Calculated properties

Crystal	Symmetry	Functional	Remark	Total magnetic moment [μB/formula unit]
U₂PH₂S	#164	r²SCAN	-	0.00
LaPrHo₂Sb₂Se₂	#139	GGA-PBEsol	4f moments left out	0.00
BiCu₂SbSe₄	#31	r2SCAN+D4	-	0.00
indium antimonate	#14	r²SCAN	-	0.00